## orthorhombic MgSiN2(100)/hexagonal ZnO(10-10)
r²SCAN+rVV10 with HSE06 band edges results
valence band offset of the film with respect to the substrate: 0.547 eV
conduction band offset of the film with respect to the substrate: 3.61 eV

## orthorhombic RuGa2(010)/cotunnite-type BaH2(001), lattice match 2
r²SCAN+rVV10 with HSE06 band edges results
valence band offset of the film with respect to the substrate: 2.50 eV
conduction band offset of the film with respect to the substrate: -0.796 eV

## P63/mmc K3P(0001) on P63/mmc WSe2(0001)
r²SCAN+rVV10 with HSE06 band edges results
valence band offset of the film with respect to the substrate: 0.759 eV
conduction band offset of the film with respect to the substrate: 0.217 eV

## rhombohedral LaAlO3(11-20)/trigonal Te(10-10)
r²SCAN+rVV10 with HSE06 band edges results
valence band offset of the film with respect to the substrate: -2.70 eV
conduction band offset of the film with respect to the substrate: 2.13 eV

## cubic GaP(100)/monoclinic La2Si2O7(011), lattice match 2
r²SCAN+rVV10 with HSE06 band edges results
valence band offset of the film with respect to the substrate: 3.49 eV
conduction band offset of the film with respect to the substrate: -1.25 eV

## cubic BaZrO3(100)/cubic Si(100)
r²SCAN+rVV10 with HSE06 band edges results
valence band offset of the film with respect to the substrate: -3.16 eV
conduction band offset of the film with respect to the substrate: 0.403 eV

## orthorhombic ScAlN2(110) [wurtzite (10-10)]/trigonal BeF2(10-10)
r²SCAN+rVV10 with HSE06 band edges results
valence band offset of the film with respect to the substrate: 4.86 eV
conduction band offset of the film with respect to the substrate: -2.00 eV

## P42/mnm GeO2(110) on F-43m SiC(110)
r²SCAN+rVV10 with HSE06 band edges results
valence band offset of the film with respect to the substrate: -1.95 eV
conduction band offset of the film with respect to the substrate: -0.42 eV

## cubic PbS(110)/pyrochlore Gd2Ti2O7(110)
r²SCAN+rVV10 with HSE06 band edges results
remark: 4f levels left out
valence band offset of the film with respect to the substrate: 2.89 eV

## orthorhombic AlInN2(100) [wurtzite (11-20)]/orthorhombic CsO(011)
r²SCAN+rVV10 with HSE06 band edges results
valence band offset of the film with respect to the substrate: -1.36 eV
conduction band offset of the film with respect to the substrate: -2.07 eV

## cubic Mg2Si(111)/rhombohedral BaTiO3(11-20)
r²SCAN+rVV10 with HSE06 band edges results
valence band offset of the film with respect to the substrate: 3.33 eV
conduction band offset of the film with respect to the substrate: 0.199 eV

## hexagonal MoTe2(0001)/cubic Cs2SnCl6(111)
r²SCAN+rVV10 with HSE06 band edges results
valence band offset of the film with respect to the substrate: 2.72 eV
conduction band offset of the film with respect to the substrate: 0.0132 eV

## Fm-3m LiBr(110) on Fd-3m Si(110), fit 4
r²SCAN+rVV10 with HSE06 band edges results
valence band offset of the film with respect to the substrate: -3.20 eV
conduction band offset of the film with respect to the substrate: 1.82 eV

## Pna21 BeSiN2(100) on P42/mnm TiO2(101), fit 3
r²SCAN+rVV10 with HSE06 band edges results
valence band offset of the film with respect to the substrate: 0.418 eV
conduction band offset of the film with respect to the substrate: 3.55 eV

## hexagonal MoSe2(0001)/hexagonal BN(0001), lattice match 2
r²SCAN+rVV10 with HSE06 band edges results
valence band offset of the film with respect to the substrate: 1.47 eV
conduction band offset of the film with respect to the substrate: -2.65 eV

## rhombohedral AgScO2(01-12)/tetragonal BaTiO3(100)
r²SCAN+rVV10 with HSE06 band edges results
valence band offset of the film with respect to the substrate: 1.16 eV
conduction band offset of the film with respect to the substrate: 1.40 eV

## tetragonal BaO2(110)/hexagonal SrAs(10-10)
r²SCAN+rVV10 with HSE06 band edges results
valence band offset of the film with respect to the substrate: -2.89 eV
conduction band offset of the film with respect to the substrate: 0.39 eV

## chalcopyrite AgGaTe2(101)/trigonal GeO2(10-10)
r²SCAN+rVV10 with HSE06 band edges results
valence band offset of the film with respect to the substrate: 3.26 eV
conduction band offset of the film with respect to the substrate: -1.11 eV

## hexagonal WS2(0001)/rhombohedral Bi2Te2S(0001)
r²SCAN+rVV10 with HSE06 band edges results
valence band offset of the film with respect to the substrate: -0.151 eV
conduction band offset of the film with respect to the substrate: 1.12 eV

## orthorhombic InGaN2(100) [wurtzite (11-20)]/tetragonal AlGaAs2(001) [zincblende (100)]
r²SCAN+rVV10 with HSE06 band edges results
valence band offset of the film with respect to the substrate: -0.557 eV
conduction band offset of the film with respect to the substrate: -0.713 eV

## monoclinic Al2O3(100)/orthorhombic ZnCl2(010)
r²SCAN+rVV10 with HSE06 band edges results
valence band offset of the film with respect to the substrate: -0.28 eV
conduction band offset of the film with respect to the substrate: 0.79 eV

## high-temperature hexagonal BaAl2O4(0001)/chalcopyrite CaGeN2(101)
r²SCAN+rVV10 with HSE06 band edges results
valence band offset of the film with respect to the substrate: -1.51 eV
conduction band offset of the film with respect to the substrate: 0.118 eV

## tetragonal InGaP2(112) [zincblende (110)]/tetragonal ZnF2(100)
r²SCAN+rVV10 with HSE06 band edges results
valence band offset of the film with respect to the substrate: 3.86 eV
conduction band offset of the film with respect to the substrate: -0.51 eV

## tetragonal CdSnP2(101)/tetragonal CdGeAs2(101), lattice match 2
r²SCAN+rVV10 with HSE06 band edges results
remark: not checked against measurements
valence band offset of the film with respect to the substrate: -0.47 eV
conduction band offset of the film with respect to the substrate: 0.28 eV